Simulation summary

Compound, Space group, System, Functional, Remark, Formation energy E_f of the defect with charge +1 for a Fermi level at the top of the valence band [eV], Formation energy E_f of the defect with charge 0 for a Fermi level at the top of the valence band [eV], Formation energy E_f of the defect with charge -1 for a Fermi level at the top of the valence band [eV], Formation energy E_f of the defect with charge -2 for a Fermi level at the top of the valence band [eV]
rhombohedral BaZr(BO₃)₂, No. 148, "point defect Oᵢ, growth conditions giving the lowest defect formation energy", r²SCAN with HSE06 band edges, further charges may be stable, 2.66, 2.63, 4.80, 6.79